First-principles data

DFT-r2SCAN predicts that MnFeSi (P3m1) has a CIE 1976 lightness of 78, a CIE a* of -1, a CIE 1976 b* coordinate of 0.00 and a C* of 1.
DFT-r2SCAN predicts that Ca₅In₂ (Ibam) has a CIE 1976 lightness of 81, a CIE a* of -1, a CIE 1976 b* coordinate of 0.00 and a C* of 1.
DFT-r2SCAN gives Zr3Pt12Al (P4/mmm) a CIE 1976 lightness of 80, a CIE a* of 4, a CIE 1976 b* coordinate of -3 and a C* of 4.
DFT-r2SCAN gives LaTa₂Al₄ (I4/mmm) a CIE 1976 lightness of 76, a CIE a* of 1, a CIE 1976 b* coordinate of -7 and a C* of 7.
DFT-r2SCAN gives NpIn₃ (Pm-3m) a CIE 1976 lightness of 86, a CIE a* of -1, a CIE 1976 b* coordinate of 5 and a C* of 5.
DFT-r2SCAN gives VCu₂ (P6/mmm) a CIE 1976 lightness of 82, a CIE a* of 3, a CIE 1976 b* coordinate of -2 and a C* of 4.
DFT-r2SCAN gives Y3MgN (R-3c) a CIE 1976 lightness of 72, a CIE a* of 1, a CIE 1976 b* coordinate of -3 and a C* of 3.
r2SCAN+rVV10 predicts that In₃Bi₂ (C2/c) has a CIE 1976 lightness of 86, a CIE a* of 1, a CIE 1976 b* coordinate of -1 and a C* of 2.
DFT-r2SCAN predicts that PdRh2Se4 (C2/m) has a CIE 1976 lightness of 77, a CIE a* of 1, a CIE 1976 b* coordinate of 5 and a C* of 5.
DFT-r2SCAN gives ThPd2Ge2 (I4/mmm) a CIE 1976 lightness of 76, a CIE a* of -5, a CIE 1976 b* coordinate of 12 and a C* of 13.
DFT-r2SCAN predicts that Ni₆ZnB₂ (Immm) has a CIE 1976 lightness of 82, a CIE a* of -2, a CIE 1976 b* coordinate of 4 and a C* of 4.
DFT-r2SCAN predicts that La₂Au₃SnGe₄ (P-4m2) has a CIE 1976 lightness of 81, a CIE a* of 2, a CIE 1976 b* coordinate of 1 and a C* of 2.
DFT-r2SCAN gives Ba₂Pd₄Ge₃Bi (P-4m2) a CIE 1976 lightness of 80, a CIE a* of 0.00, a CIE 1976 b* coordinate of 24 and a C* of 24.
DFT-r2SCAN predicts that Li₂ScHfPd₂In₂ (P-4m2) has a CIE 1976 lightness of 74, a CIE a* of 7, a CIE 1976 b* coordinate of -3 and a C* of 8.
DFT-r2SCAN predicts that Mo₂AsP₃ (Cm) has a CIE 1976 lightness of 75, a CIE a* of 0.00, a CIE 1976 b* coordinate of 0.00 and a C* of 0.00.
r2SCAN+rVV10 gives Y₂AsTe (P6₃/mmc) a CIE 1976 lightness of 64, a CIE a* of 1, a CIE 1976 b* coordinate of 4 and a C* of 5.
DFT-r2SCAN predicts that Zr₃NiPt₂Zn₃ (P-62m) has a CIE 1976 lightness of 81, a CIE a* of 0.00, a CIE 1976 b* coordinate of 4 and a C* of 4.
DFT-r2SCAN gives HfTiZn₂In (Amm2) a CIE 1976 lightness of 77, a CIE a* of 1, a CIE 1976 b* coordinate of 4 and a C* of 4.
DFT-r2SCAN gives TbPt₂In (P6₃/mmc) a CIE 1976 lightness of 76, a CIE a* of 3, a CIE 1976 b* coordinate of 4 and a C* of 5.
DFT-r2SCAN predicts that ScHfSb₂ (R-3m) has a CIE 1976 lightness of 70, a CIE a* of 1, a CIE 1976 b* coordinate of 0.00 and a C* of 1.
DFT-r2SCAN gives SrRuO₃ (SRO) (R-3c) a CIE 1976 lightness of 48, a CIE a* of 8, a CIE 1976 b* coordinate of -11 and a C* of 14.
DFT-r2SCAN gives Y₆C₂Se₃S (C2/m) a CIE 1976 lightness of 58, a CIE a* of -2, a CIE 1976 b* coordinate of 1 and a C* of 2.
r2SCAN+rVV10 predicts that Rb₂InSb₂ (C2/m) has a CIE 1976 lightness of 65, a CIE a* of 1, a CIE 1976 b* coordinate of -5 and a C* of 5.
DFT-r2SCAN gives CaAu₂In₄ (Cmmm) a CIE 1976 lightness of 91, a CIE a* of 0.00, a CIE 1976 b* coordinate of -1 and a C* of 1.
DFT-r2SCAN gives MgZrIn (Amm2) a CIE 1976 lightness of 75, a CIE a* of -1, a CIE 1976 b* coordinate of 1 and a C* of 2.
DFT-r2SCAN gives La₄ScMg₃ (P4/mmm) a CIE 1976 lightness of 81, a CIE a* of 2, a CIE 1976 b* coordinate of 2 and a C* of 3.
DFT-r2SCAN predicts that HfZr₄Ru₅ (P4/mmm) has a CIE 1976 lightness of 76, a CIE a* of 2, a CIE 1976 b* coordinate of 2 and a C* of 3.
DFT-r2SCAN predicts that Ni₅Pd₄ (I4/mmm) has a CIE 1976 lightness of 87, a CIE a* of -2, a CIE 1976 b* coordinate of 7 and a C* of 8.
DFT-r2SCAN predicts that Hf₄Ir₃Cu (Pmm2) has a CIE 1976 lightness of 77, a CIE a* of -2, a CIE 1976 b* coordinate of 3 and a C* of 3.
DFT-r2SCAN predicts that FeNi₅Cu₂ (I4/mmm) has a CIE 1976 lightness of 86, a CIE a* of 1, a CIE 1976 b* coordinate of 4 and a C* of 4.
DFT-r2SCAN gives Mo₄GaAlC₂ (P-6m2) a CIE 1976 lightness of 74, a CIE a* of 13, a CIE 1976 b* coordinate of 7 and a C* of 15.
DFT-r2SCAN gives Y₆C₂PS₃ (C2/m) a CIE 1976 lightness of 61, a CIE a* of -1, a CIE 1976 b* coordinate of 2 and a C* of 2.